When Bi3SbSe6 (R3m, rhombohedral) is calculated with r2SCAN+rVV10, the unit cell volume (hexagonal axes, Z = 3) is 858.6 Å³ and the volume per atom is 28.62 Å³.

We ran MACE-MPA-0+D3(BJ) (machine-learned potential) on PbSn3O4 (Pmm2, orthorhombic) and found that its unit cell volume is 148.1 Å³ and its number of formula units Z is 1.